1. MgMnP4O12 in C2/c, at 300 K: r²SCAN+U cubic-to-harmonic force ratio in percent at classical thermal displacements 13
2. InGeSe in R-3m: r²SCAN+rVV10 mass per unit volume 5.41 g cm⁻³, decomposition energy ΔE_d (compound minus competing phases) 6 meV per atom, atomisation energy per atom 3.57 eV per atom